Within LDA, NiAsSe [P213] is found to have a volume of the conventional unit cell (Z = 4) of 188.9 Å³.
Within r²SCAN+rVV10, Ge8Te7Se [R3m] is found to have a volume of the conventional unit cell (hexagonal axes, 48 atoms) of 1285 Å³.
BaZrAs<sub>2</sub> (barium zirconium arsenide) [P6<sub>3</sub>/mmc] was studied in r2SCAN, where its volume of the conventional unit cell equals 214.4 Å³ and its number of atoms in the cell equals 8.
Within LDA, the Au-Al compound Au<sub>2</sub>Al [P6<sub>3</sub>/mmc] is found to have a volume of the conventional unit cell (6 atoms) of 96.25 Å³.
Within PBEsol+D3(BJ), NaInTe<sub>2</sub> (sodium indium telluride) [R-3m] is found to have a volume of the conventional unit cell (hexagonal axes) of 333.5 Å³, a number of formula units Z of 3 and a volume per atom of 27.79 Å³.
Ag<sub>2</sub>HfSeO<sub>6</sub> [R3] was studied in TPSS, where its volume of the conventional unit cell (hexagonal axes, 30 atoms) equals 396.3 Å³.
Within GAM, LaIrPt [P-6m2] is found to have a volume of the conventional unit cell of 69.66 Å³ and a number of atoms in the cell of 3.
PbTiO<sub>2</sub>S [Pmm2] was studied in PBE (remark: doubtful: it relaxed to a cell whose proportions differ from the given one's by over 8%), where its volume of the conventional unit cell (5 atoms) equals 85.93 Å³.
Within r2SCAN, Nb<sub>5</sub>B<sub>2</sub>N<sub>2</sub> [Cmmm] is found to have a volume of the conventional unit cell of 217.8 Å³ and a number of formula units Z of 2.
Within PET-OMat-S+D3(BJ) (machine-learned potential), diamond (carbon) is found to have a volume of the conventional unit cell of 45.08 Å³ and a number of atoms in the cell of 8.
Within PET-MAD-S 1.6 (machine-learned potential), CsBiF6 [R-3] is found to have a volume of the conventional unit cell (hexagonal axes) of 455.7 Å³ and a number of atoms in the cell of 24.
Within LDA, InAlAsP [Pmm2] is found to have a volume of the conventional unit cell (4 atoms) of 93.96 Å³.
Within r2SCAN, In2Ti4N3 [R-3m] is found to have a volume of the conventional unit cell (hexagonal axes, 27 atoms) of 355.1 Å³.
Zn2STe [R3m] was studied in optPBE-vdW, where its volume of the conventional unit cell (hexagonal axes) equals 601.2 Å³ and its number of formula units Z equals 6.
Within PBEsol, HfSi<sub>3</sub>O<sub>8</sub> [Immm] is found to have a volume of the conventional unit cell of 216.9 Å³ and a number of atoms in the cell of 24.
As<sub>2</sub>Se<sub>2</sub>S [C2/m] was studied in PBE+D3(BJ), where its volume of the conventional unit cell equals 441.1 Å³ and its number of formula units Z equals 4.